First-principles data

Compound	Method	Remark	Result
Re (0001) contact to monolayer GaTe	r²SCAN+rVV10 with HSE06 band edges	this method failed a lab check: a barrier's change between two contacts, against spectra	φBn 0.519 eV; φBp 1.603 eV
TaAs (103)/Sb₂Se₃ (101) stack	r²SCAN+rVV10 with HSE06 band edges	this method failed a lab check: a barrier's change between two metals on one substrate	φBn 0.280 eV; φBp 1.06 eV
K (110) on top of rutile-type MgF₂ (100)	r²SCAN+rVV10 with HSE06 band edges	-	φBn 0.75 eV
amorphous Al0.9Si0.1O0.94N0.4 on 4H-SiC	r²SCAN with hybrid band edges	a learned potential made the glass; this method failed a lab check: barrier for electrons	electron tunneling barrier 0.923 eV
NbRu (101)/Cu₂ZnGeS₄ (001) stack	r²SCAN+rVV10 with HSE06 band edges	this method failed a lab check: a barrier's change between two metals on one substrate	φBn 0.88 eV; φBp 0.78 eV
AlSb (001) covered by TiRu	r²SCAN with HSE06 band edges	this method failed its lab check	φBn 1.02 eV; φBp 0.55 eV
P21/m Ta2Se3(10-1) on R3m GeTe(11-20)	r²SCAN+rVV10 with HSE06 band edges	this method failed a lab check: a barrier's change between two metals on one substrate	φBn 0.50 eV
Pd (110)/InPO₄ (112) stack	r²SCAN+rVV10 with HSE06 band edges	this method failed a lab check: a barrier's change between two metals on one substrate	φBn 1.44 eV; φBp 3.09 eV
NiZn on CdZnTe2(001)	r²SCAN with HSE06 band edges	this method failed its lab check	φBn 0.64 eV; φBp 0.83 eV
Au (111)/BaMg₂Sb₂ (0001) stack	r²SCAN+rVV10 with HSE06 band edges	this method failed a lab check: a barrier's change between two metals on one substrate	φBn 0.520 eV; φBp 0.646 eV
P-6m2 NbN(10-10) on P42/mnm SnO2(110)	r²SCAN+rVV10 with HSE06 band edges	this method failed a lab check: a barrier's change between two metals on one substrate	φBn 0.22 eV; φBp 2.63 eV
Si (111) covered by C₄₉-TiSi₂, with interfacial Se	r²SCAN with HSE06 band edges	this method failed its lab check	φBn 0.44 eV; φBp 0.68 eV